DFT-HSE06 predicts that K3NbS4 in I-43m has a calculated Eg of 3.12 eV.
DFT-r2SCAN gives NiCu3Al7 in Cm a calculated Eg of 0.00 eV.
DFT-r2SCAN gives orthorhombic CdMn3S4 in #31 a calculated Eg of 2.27 eV.
DFT-r2SCAN predicts that CuPd3O3 in Pm-3m has a calculated Eg of 0.00 eV.
DFT-HSE06 gives Na2SnGeBr6 in R3 a calculated Eg of 3.13 eV.
DFT-r2SCAN gives tetragonal Os2Al in #139 a calculated Eg of 0.00 eV.
DFT-HSE06 gives NaZnP in Pnma a calculated Eg of 1.94 eV.
r²SCAN+U predicts that rhombohedral SrBiMnFeO6 in #146 has a calculated Eg of 1.49 eV.